## tetragonal ZnCuAgGeTe$_4$(110) (space group I-4)
r²SCAN+rVV10 results
remark: perhaps lowered by a distortion
E$_{surf}$: 0.48 J/m^2

## Ba2LaPt (space group P4/nmm)
r2SCAN meta-GGA results
electron count per formula unit in the interstitial region: 0.05

## beta′-MoO3 (space group P21/c), O 1s core level, reference: IrO2, in space group 136
r2SCAN meta-GGA results
core-level-to-VBM binding energy difference: 528.09 eV
BE shift: -1.91 eV
initial-state contribution to the binding energy shift: -2.82 eV
screening contribution to the core-level shift: 0.91 eV

## TiMo2TaS8 (space group P-6m2), Fe substituting for Mo, 1 in 6
MACE-MPA-0 (machine-learned potential) results
remark: doubtful: it includes the strain energy of another functional's geometry
substitutional energy: 2.33 eV